- K2Tl2V2O7 (#164): r²SCAN (remark: or more) electron mass in the heaviest direction 50 mₑ